[r²SCAN] Lu2NbO5(OH) (space group P-1): E_f = -3.16 eV atom⁻¹
[HSE] perovskite CsCaF3: calculated energy band gap = 9.10 eV